Simulation summary

LiV2O5 (C2/m)
functional: r2SCAN+U
ΔEf: -2.3 eV per atom

BaPb2S3 (Pmmn)
functional: r2SCAN+rVV10
ΔEf: -1.3 eV per atom

MoSiO4 (P-1)
functional: r2SCAN meta-GGA
ΔEf: -2.4 eV per atom

thallous formate (TlHCO2) (Cmcm)
functional: r2SCAN meta-GGA
ΔEf: -0.9 eV per atom

Cs2W3O9(TeO3) (P63)
functional: r2SCAN meta-GGA
ΔEf: -2.2 eV per atom

Hf3CuAu2In3 (I-4m2)
functional: r2SCAN meta-GGA
ΔEf: -0.4 eV per atom

ScSiB3O8 (P2_12_12_1)
functional: r2SCAN meta-GGA
ΔEf: -2.9 eV per atom

Li2In3 (P4/m)
functional: r2SCAN meta-GGA
ΔEf: -0.3 eV per atom

Rb5Mn6Sb4As2 (I4/mmm)
functional: GGA-PBE
ΔEf: -0.2 eV per atom

Cu2BeHfTe4 (P-42m)
functional: r2SCAN meta-GGA
ΔEf: -0.5 eV per atom

ScNb2C2P (P6_3/mmc)
functional: r2SCAN meta-GGA
ΔEf: -0.9 eV per atom

RbReO2Cl4 (Cm), spin-unpolarized
functional: r2SCAN+rVV10
ΔEf: -1.5 eV per atom

Nb3SBr7 (P3m1)
functional: r2SCAN+rVV10
ΔEf: -1.2 eV per atom

(NO2)PF6 (C2/m)
functional: optB86b-vdW
ΔEf: -1.9 eV per atom

CaTc2P2 (I4/mmm)
functional: GGA-PBEsol
ΔEf: -0.8 eV per atom

Zr2CN (R3m)
functional: r2SCAN meta-GGA
ΔEf: -1.1 eV per atom

NaUO3F (R3m)
functional: r2SCAN+rVV10
ΔEf: -3.2 eV per atom

CsAuI2Cl (I4/mmm)
functional: r2SCAN meta-GGA
ΔEf: -1.0 eV per atom

CaLa2Bi2Te3 (I4/mmm)
functional: r2SCAN meta-GGA
ΔEf: -1.5 eV per atom

GdMg5Cu2 (Immm)
functional: r2SCAN meta-GGA
ΔEf: -0.1 eV per atom

tantalum oxide phosphate (TaO(PO4)) (Ama2)
functional: r2SCAN meta-GGA
ΔEf: -2.8 eV per atom

BaMgZnSb2 (I-4m2)
functional: r2SCAN meta-GGA
ΔEf: -0.8 eV per atom

BaMg2Mo3O12 (P2_13)
functional: r2SCAN+U
ΔEf: -2.4 eV per atom

NbVIr6 (Fm-3m)
functional: r2SCAN meta-GGA
remark: doubtful: it includes the strain energy of another functional's geometry
ΔEf: -0.6 eV per atom

LiInTeCl2 (Pmn2_1)
functional: r2SCAN meta-GGA
ΔEf: -1.3 eV per atom

K3CuMo2O8 (C2/c)
functional: r2SCAN meta-GGA
ΔEf: -2.0 eV per atom

Ta4B3C2 (Cmcm)
functional: GGA-PBE
ΔEf: -0.7 eV per atom

YbNbN2 (R-3m)
functional: r2SCAN meta-GGA
ΔEf: -1.6 eV per atom

BeHgS2 (R3m)
functional: LAK
ΔEf: -0.5 eV per atom

WMoBSi (P3m1)
functional: r2SCAN meta-GGA
ΔEf: -0.1 eV per atom

DyNiB4 (Pbam)
functional: r2SCAN meta-GGA
ΔEf: -0.6 eV per atom

TaH (P4/nmm)
functional: r2SCAN meta-GGA
ΔEf: -0.2 eV per atom